Calculated properties

Compound	Symmetry	Case	Theory	Remark	Photon energy at which absorption reaches 1 per μm [eV]
Sn2TiO6	P42/mnm	gap: G0W0, wavelength: 589, thickness: 500	r²SCAN with independent particles and G0W0's gap, where absorption reaches 1 per μm	0.87 eV above the gap	4.82